Task: estimate the r²SCAN result for the silicon–magnesium complex (SiHf–MgHf) in m-hafnia (remark: some electrons of Mg_Hf–Si_Hf(-3) may be the host's own).
Answer: binding energy (positive if they attract) (Mg_Hf(-2) + Si_Hf(-1) → Mg_Hf–Si_Hf(-3)) 0.27 eV

Task: estimate the r²SCAN result for the zirconium–phosphorus complex (ZrSi–PSi) in quartz (silica) (#154).
Answer: binding energy (positive if they attract) (P_Si(+1) + Zr_Si(0) → P_Si–Zr_Si(+1)) 0.40 eV

Task: estimate the PBE0 result for S on O's site next to a vacancy of Ga in β-Ga2O3 (C2/m) (remark: S_O–v_Ga can rearrange into a lower defect; v_Ga can rearrange into a lower defect).
Answer: binding energy (positive if they attract) (S_O(0) + v_Ga(0) → S_O–v_Ga(0)) 4.09 eV, binding energy (positive if they attract) (S_O(0) + v_Ga(-1) → S_O–v_Ga(-1)) 2.53 eV and binding energy (positive if they attract) (S_O(0) + v_Ga(-3) → S_O–v_Ga(-3)) 0.64 eV

Q: What does r²SCAN give for the tungsten–gallium complex (WHf–GaHf) in ordered Hf0.5Zr0.5O2 (#7) (ordered alloy) (remark: some electrons of Ga_Hf–W_Hf(-4) may be the host's own; some electrons of W_Hf(-3) may be the host's own; a level of Ga_Hf–W_Hf may be missing)?
A: The binding energy (positive if they attract) (Ga_Hf(-1) + W_Hf(-3) → Ga_Hf–W_Hf(-4)) is -0.21 eV.

Q: What does HSE06 give for the selenium–sulfur complex (SeSi–SSi) in diamond cubic silicon?
A: The binding energy (positive if they attract) (Fermi level at the valence band's top) is 0.97 eV, the binding energy (positive if they attract) (Fermi level at mid-gap) is 2.05 eV, the binding energy (positive if they attract) (Fermi level at the conduction band's bottom) is 2.08 eV and the binding energy (positive if they attract) (between neutral defects) is 2.08 eV.